PET-OMAD-S (machine-learned potential) gives orthorhombic Au2Nb3Ta (Amm2, orthorhombic) (in the unit cell of TaMo3Au2) a frequency of the lowest Γ-point optical mode (negative values denote imaginary frequencies) of 48.40 cm⁻¹. PET-MAD-S 1.6+D3(BJ) (machine-learned potential) gives BaCaBeSb2 (Cmc21) (at 0.5 GPa) a frequency of the lowest Γ-point optical mode (negative values denote imaginary frequencies) of 58.33 cm⁻¹. PBEsol+U gives AuScO2 (R-3m) a frequency of the lowest Γ-point optical mode (negative values denote imaginary frequencies) of 111.2 cm⁻¹, an average high-frequency dielectric constant of 7.725 and a n_∞ (orientational average) of 2.779. PBEsol gives orthorhombic CNNb2Ru2 (Imm2, orthorhombic) a frequency of the lowest Γ-point optical mode (negative values denote imaginary frequencies) of -117.3 cm⁻¹. PBEsol predicts that orthorhombic BaO2 (Cmcm, orthorhombic) has a frequency of the lowest Γ-point optical mode (negative values denote imaginary frequencies) of 91.90 cm⁻¹, a κ_l,avg (300 K) of 4.592 W/m-K and an average κ_L at 300 K (isotopically pure) of 4.598 W/m-K. PBEsol gives trigonal AgAlS2 (P3m1, trigonal) (+1% (10-10) biaxial strain) a frequency of the lowest Γ-point optical mode (negative values denote imaginary frequencies) of 39.21 cm⁻¹. r2SCAN+D3(BJ) predicts that hexagonal In2SeTe (P-6m2, hexagonal) has a frequency of the lowest Γ-point optical mode (negative values denote imaginary frequencies) of 17.04 cm⁻¹. r2SCAN predicts that hexagonal InZr3 (P63/mmc, hexagonal) has a frequency of the lowest Γ-point optical mode (negative values denote imaginary frequencies) of 91.61 cm⁻¹. PET-MAD-S 1.6 (machine-learned potential) predicts that orthorhombic Pb3S2Se2Sn (Cmmm, orthorhombic) has a frequency of the lowest Γ-point optical mode (negative values denote imaginary frequencies) of -99.82 cm⁻¹. PET-OMat-S (machine-learned potential) predicts that orthorhombic CaIn4La (Imm2, orthorhombic) has a frequency of the lowest Γ-point optical mode (negative values denote imaginary frequencies) of 32.63 cm⁻¹. PBEsol gives monoclinic AlGaS3 (Cc, monoclinic) (under uniaxial strain of +1.5% in the [001] direction) a frequency of the lowest Γ-point optical mode (negative values denote imaginary frequencies) of 73.58 cm⁻¹, an average high-frequency dielectric constant of 5.663 and a n_∞ (orientational average) of 2.380. rVV10 gives Mo3Se4Te2 (P-3m1) a frequency of the lowest Γ-point optical mode (negative values denote imaginary frequencies) of 12.25 cm⁻¹. PET-MAD-S 1.6 (machine-learned potential) predicts that tetragonal AgAsGa2Se2 (I-4m2, tetragonal) has a frequency of the lowest Γ-point optical mode (negative values denote imaginary frequencies) of 39.52 cm⁻¹, a κ_l,avg (300 K) of 2.357 W/m-K, a phonon thermal conductivity κ_ph in the plane normal to c at 300 K of 2.923 W/m-K and an average κ_L at 300 K (isotopically pure) of 2.379 W/m-K. PBEsol gives monoclinic Al4N3P (Cm, monoclinic) a frequency of the lowest Γ-point optical mode (negative values denote imaginary frequencies) of 145.2 cm⁻¹. SevenNet-0 (machine-learned potential) predicts that Zn3InBiSe6 (R3) has a frequency of the lowest Γ-point optical mode (negative values denote imaginary frequencies) of 43.52 cm⁻¹. PBEsol gives hexagonal CuPtW (P-6m2, hexagonal) a frequency of the lowest Γ-point optical mode (negative values denote imaginary frequencies) of 81.54 cm⁻¹.